DFT results

| Compound | Symmetry | Case | Theory | Remark | Result | experimental value |
|---|---|---|---|---|---|---|
| C10H16Ag2I4N4 | P-1 | - | r2SCAN+rVV10 | - | electrons per atom (filled shells, Ag 4d) 9.9; band centre from the valence band top (filled shells, Ag 4d) -2.75 eV; electrons per atom (filled shells, C 2p) 2.8; band centre from the valence band top (filled shells, C 2p) -6.45 eV; electrons per atom (filled shells, N 2p) 2.8; band centre from the valence band top (filled shells, N 2p) -6.83 eV | - |
| CrW3O12 | P1 | - | DFT (r2SCAN) | - | energy above hull 60 meV/atom; cohesive energy 5.94 eV/atom; density 6.45 g/cm³; formation energy with spin-orbit coupling -2.083 eV/atom | - |
| Sc<sub>2</sub>ZrSe | Cmcm | - | DFT (r2SCAN) | - | bulk modulus 88 GPa | - |
| Sr2Zn3In6 | P-62m | - | DFT (r2SCAN) | metallic, and in good metals electrons carry most of the heat | bulk over shear modulus 1.81; longitudinal sound speed 3.62 km/s; transverse sound speed 2.04 km/s; mean sound speed 2.27 km/s; Debye temperature 231 K; minimum lattice thermal conductivity 0.50 W/(m K) | - |
| Sc<sub>2</sub>Se<sub>2</sub>S | C2/m | vacant Sc site, 2d position, fractional coordinates 0, 0.5, 0.5 | r2SCAN with HSE06 band edges | further charges may be stable | zero phonon line (electron capture at charge +1) 0.97 eV; classical barrier to nonradiative capture (electron capture at charge +1) 0.00 eV | - |
| Cu2NpCl6 | P21/c | - | r2SCAN+rVV10 shifted to the HSE06 gap | - | refractive index at 589 nm (along b) 2.13; refractive index at 589 nm (at 6° from c) 2.31; refractive index at 589 nm (nearly perpendicular to the bc plane) 2.62 | - |
| wurtzite indium(III) nitride | P6<sub>3</sub>mc | - | vdW-DF3-opt2 | - | lattice constant a 3.554 Å; lattice constant c 5.752 Å | a = 3.54, c = 5.705 Å (hexagonal) |
| CaIr<sub>4</sub>In<sub>2</sub>Sn<sub>4</sub> | I-42m | - | DFT (r2SCAN) | - | colour CIELAB (L*) 74; colour CIELAB (a*) -1; colour CIELAB (b*) -4; colour CIELAB (C*) 4 | - |
| AuAlTe<sub>2</sub> | Ibam | - | hybrid DFT (HSE06) | - | calculated least direct gap 1.41 eV; calculated band gap with spin-orbit coupling 1.34 eV; calculated least direct gap with spin-orbit coupling 1.34 eV | - |
| amorphous Ga26Ge12Se62 | - | - | r2SCAN with HSE06's shift | a learned potential made the glass | refractive index at 1550 nm 2.522 | - |
| CdGaSbS | R3m | F dopant on a S site, at the defect's most favorable μ limit | r2SCAN+rVV10 with HSE06 band edges | - | formation energy with Fermi level in mid gap 1.35 eV | - |
| Cu4Si | I4/m | +1.5% uniaxial strain along [001] | hybrid DFT (HSE06) | - | lowest optical phonon at the zone centre (negative if imaginary) 117.9 cm⁻¹ | - |